| Compound | Space group | Theory | Result |
|---|---|---|---|
| RbPb$_2$BiO$_4$ | C2 | r²SCAN | field gradient Vzz (Rb) 5.70 ×10²¹ V/m²; field gradient's asymmetry (Rb) 0.55; quadrupole coupling size (Rb) 18.4 MHz; highest NQR line (Rb) 9.66 MHz; field gradient Vzz (Bi) -72.9 ×10²¹ V/m²; field gradient's asymmetry (Bi) 0.53 |
| Ba$_2$Mg$_3$Ag$_2$ | C2/m | r²SCAN | field gradient Vzz (Ba) 0.68 ×10²¹ V/m²; field gradient's asymmetry (Ba) 0.21; quadrupole coupling size (Ba) 3.89 MHz; highest NQR line (Ba) 1.96 MHz; field gradient Vzz (Ag) 6.40 ×10²¹ V/m²; field gradient's asymmetry (Ag) 0.72 |